Computed values

Q: What does r2SCAN+U give for NaSrFeF₆ (P2₁2₁2₁, #19) (calculated at 300 K)?
A: The cubic force at classical thermal amplitudes (% of harmonic) is 22, the four-phonon share of heat-carrying phonon scattering in per cent is 25 and the off-diagonal contribution to lattice thermal conductivity in percent is 60.

Q: What does r²SCAN give for Mn₅Ge₃ (P6₃/mcm, #193) (calculated at 600 K)?
A: The cubic force at classical thermal amplitudes (% of harmonic) is 24, the four-phonon share of heat-carrying phonon scattering in per cent is 19 and the off-diagonal contribution to lattice thermal conductivity in percent is 21.

Task: estimate the r2SCAN+U result for GdFeO₃ (gadolinium orthoferrite) (Pnma, #62) (calculated at 600 K).
Answer: cubic force at classical thermal amplitudes (% of harmonic) 20, four-phonon share of heat-carrying phonon scattering in per cent 13 and off-diagonal contribution to lattice thermal conductivity in percent 22

Q: What does r²SCAN give for ZnSeO₃ (zinc selenite) (Pnma, #62) (calculated at 300 K)?
A: The cubic force at classical thermal amplitudes (% of harmonic) is 14, the four-phonon share of heat-carrying phonon scattering in per cent is 13 and the off-diagonal contribution to lattice thermal conductivity in percent is 22.

Task: estimate the r²SCAN result for half-Heusler TiIrSb (calculated at 600 K).
Answer: cubic force at classical thermal amplitudes (% of harmonic) 19, four-phonon share of heat-carrying phonon scattering in per cent 7 and off-diagonal contribution to lattice thermal conductivity in percent 1

Task: estimate the r²SCAN result for ordered Mg₀.₇₅Cd₀.₂₅S (P4̄3m, #215) (calculated at 300 K).
Answer: cubic force at classical thermal amplitudes (% of harmonic) 21, four-phonon share of heat-carrying phonon scattering in per cent 11 and off-diagonal contribution to lattice thermal conductivity in percent 2

Task: estimate the r²SCAN result for ordered ZnSe₀.₇₅S₀.₂₅ (R3m, #160) (calculated at 300 K).
Answer: cubic force at classical thermal amplitudes (% of harmonic) 21, four-phonon share of heat-carrying phonon scattering in per cent 15 and off-diagonal contribution to lattice thermal conductivity in percent 2

Q: What does r2SCAN+rVV10 give for Sr₃Se₂S (P3̄m1, #164) (calculated at 600 K)?
A: The cubic force at classical thermal amplitudes (% of harmonic) is 26, the four-phonon share of heat-carrying phonon scattering in per cent is 18 and the off-diagonal contribution to lattice thermal conductivity in percent is 5.

Q: What does r2SCAN+rVV10 give for TlTbTe₂ (R3̄m, #166) (calculated at 300 K)?
A: The cubic force at classical thermal amplitudes (% of harmonic) is 22, the four-phonon share of heat-carrying phonon scattering in per cent is 17 and the off-diagonal contribution to lattice thermal conductivity in percent is 6.

Task: estimate the r2SCAN+rVV10 result for RbKS (Pnma) (at 300 K).
Answer: cubic force at classical thermal amplitudes (% of harmonic) 26, four-phonon share of heat-carrying phonon scattering in per cent 14 and off-diagonal contribution to lattice thermal conductivity in percent 15

Q: What does r²SCAN give for 6H-BaTcO3 (P63/mmc) (at 300 K)?
A: The cubic force at classical thermal amplitudes (% of harmonic) is 16, the four-phonon share of heat-carrying phonon scattering in per cent is 5 and the off-diagonal contribution to lattice thermal conductivity in percent is 7.

Task: estimate the r2SCAN+rVV10 result for BaYAgTe₂Se (Cmcm, #63) (calculated at 600 K).
Answer: cubic force at classical thermal amplitudes (% of harmonic) 30, four-phonon share of heat-carrying phonon scattering in per cent 15 and off-diagonal contribution to lattice thermal conductivity in percent 17

Task: estimate the r²SCAN result for ErMoO₄F (P2₁/c, #14) (calculated at 600 K).
Answer: cubic force at classical thermal amplitudes (% of harmonic) 20, four-phonon share of heat-carrying phonon scattering in per cent 26 and off-diagonal contribution to lattice thermal conductivity in percent 33

Q: What does r²SCAN give for Cr2NiB2 (Immm) (at 300 K)?
A: The cubic force at classical thermal amplitudes (% of harmonic) is 13, the four-phonon share of heat-carrying phonon scattering in per cent is 3 and the off-diagonal contribution to lattice thermal conductivity in percent is 0.00.

Task: estimate the r²SCAN result for MgSiO3 (Pbca) (at 600 K).
Answer: cubic force at classical thermal amplitudes (% of harmonic) 18, four-phonon share of heat-carrying phonon scattering in per cent 14 and off-diagonal contribution to lattice thermal conductivity in percent 33

Q: What does r²SCAN give for Cu2GaBSe4 (I-4) (at 600 K)?
A: The cubic force at classical thermal amplitudes (% of harmonic) is 26, the four-phonon share of heat-carrying phonon scattering in per cent is 16 and the off-diagonal contribution to lattice thermal conductivity in percent is 8.

Q: What does r²SCAN give for GdBi2O4I (P4/mmm) (at 300 K)?
A: The cubic force at classical thermal amplitudes (% of harmonic) is 16, the four-phonon share of heat-carrying phonon scattering in per cent is 14 and the off-diagonal contribution to lattice thermal conductivity in percent is 4.

Task: estimate the r²SCAN result for Sr₂CeO₄ (distrontium cerate) (Pbam, #55) (calculated at 600 K).
Answer: cubic force at classical thermal amplitudes (% of harmonic) 22, four-phonon share of heat-carrying phonon scattering in per cent 11 and off-diagonal contribution to lattice thermal conductivity in percent 13

Task: estimate the r²SCAN result for beta-NaFeO2-type lithium thiogallate (calculated at 300 K).
Answer: cubic force at classical thermal amplitudes (% of harmonic) 20, four-phonon share of heat-carrying phonon scattering in per cent 11 and off-diagonal contribution to lattice thermal conductivity in percent 1

Task: estimate the r2SCAN+rVV10 result for CuSbAs₂ (I4̄2d, #122) (calculated at 300 K).
Answer: cubic force at classical thermal amplitudes (% of harmonic) 21, four-phonon share of heat-carrying phonon scattering in per cent 11 and off-diagonal contribution to lattice thermal conductivity in percent 2

Q: What does r²SCAN give for RbGa₃ (I4̄m2, #119) (calculated at 600 K)?
A: The cubic force at classical thermal amplitudes (% of harmonic) is 29, the four-phonon share of heat-carrying phonon scattering in per cent is 14 and the off-diagonal contribution to lattice thermal conductivity in percent is 23.